{"formula": "Ni3AgSi6", "sg": "R-3m", "xc": "r2SCAN", "E_f [eV atom⁻¹]": -0.29}
{"formula": "LaCeZn2As2O2", "sg": "P4mm", "xc": "r2SCAN", "La 5d orbital occupancy per atom": 1.3, "E_F-referenced center of mass of the occupied La 5d partial DOS [eV]": -5.03, "La 4f orbital occupancy per atom": 0.2, "E_F-referenced center of mass of the occupied La 4f partial DOS [eV]": -4.07, "Ce 5d orbital occupancy per atom": 1.3, "E_F-referenced center of mass of the occupied Ce 5d partial DOS [eV]": -5.08}
{"formula": "TiP2", "sg": "Pnma", "case": "(210) surface, ending in half a plane of P over P", "xc": "r2SCAN", "E_surf [J m-2]": 1.12}
{"formula": "Fe2VAl", "sg": "Fm-3m", "case": "p-type conduction", "xc": "r²SCAN+SOC", "remark": "The undoped crystal's own electrons and holes change the coefficient by 10 μV/K or more up to 10¹⁹ per cm³ at 300 K, up to 10²⁰ at 600 K and up to 10²⁰ at 900 K, and the second set's often at heavier doping and lower temperature too. Those values, of which some even have their sign reversed, hang on the gap, and on giving electrons and holes the same relaxation time", "thermoelectric power (TEP) at 600 K with doping of 1e+18 per cubic centimetre [μV K⁻¹]": -84, "thermoelectric power (TEP) at 600 K with doping of 1e+19 per cubic centimetre [μV K⁻¹]": -38, "thermoelectric power (TEP) at 600 K with doping of 1e+20 per cubic centimetre [μV K⁻¹]": 209, "thermoelectric power (TEP) at 600 K with doping of 1e+21 per cubic centimetre [μV K⁻¹]": 131}
{"formula": "CoNi6Pd", "sg": "P4/mmm", "xc": "r²SCAN+SOC", "magnetocrystalline energy [meV per magnetic atom]": -0.049, "μ₀M_spin [T]": 0.88}
{"formula": "La2AlCrO6", "sg": "C2/m", "xc": "r²SCAN+U", "lanthanum phonon band centre [cm^-1]": 133, "aluminum phonon band centre [cm^-1]": 419, "chromium phonon band centre [cm^-1]": 338, "oxygen phonon band centre [cm^-1]": 421}
{"formula": "MoRh", "sg": "P4/mmm", "case": "(110)-oriented surface, t_film = 11.5 Å", "xc": "r²SCAN+SOC", "electronic density of states near the Fermi level (within about 0.2 eV) [states/eV per atom]": 0.823}
{"formula": "PtHg2", "sg": "P4/mmm", "xc": "r2SCAN", "Pt 5d partial density of states at the Fermi level per eV per Pt atom": 0.26, "Hg 5d partial density of states at the Fermi level per eV per Hg atom": 0.016}
{"formula": "InGa2N3", "sg": "Cmc2_1", "xc": "derived from HSE06 and from an estimate of the branch point (r²SCAN)", "shifted branch point energy E_BP above the conduction band edge [eV]": -0.068}
{"formula": "AcRh2Sn", "sg": "R-3m", "xc": "r2SCAN", "E_f [eV atom⁻¹]": -0.73}
{"formula": "Y3MoB7", "sg": "Cmcm", "xc": "r2SCAN", "elastic tensor component C44 [GPa]": 165, "elastic tensor component C55 [GPa]": 184, "elastic tensor component C66 [GPa]": 157}
{"formula": "LiScVCl6", "sg": "P-31c", "xc": "HSE06", "theoretical bandgap [eV]": 3.24}
{"formula": "TiSi2C3", "sg": "P6_3mc", "xc": "GLLB-SC", "conduction-band effective mass [m_0]": 1.34}
{"formula": "Cu2WO4", "sg": "P-1", "xc": "r²SCAN shifted to the HSE06 gap", "refractive index at 589 nm for light polarized at 52° to b": 2.59, "refractive index n at 38° from [100] (λ = 589 nm)": 2.73, "refractive index at 38° from [001] at a wavelength of 589 nm": 2.81}
{"formula": "Fe6Si", "sg": "R-3m", "case": "(10-11)-oriented surface, outermost layer half a layer of Si, subsurface Fe", "xc": "r2SCAN", "E_surf [J m-2]": 2.62}
{"formula": "Y2Zn7Al", "sg": "P-4m2", "xc": "r2SCAN", "shear modulus G [GPa]": 37.0, "modulus of elasticity [GPa]": 97.0, "Poisson coefficient": 0.31, "mass per unit volume [g/cm³]": 6.19, "bulk modulus [GPa]": 85.8, "universal anisotropy index A^U": 0.87}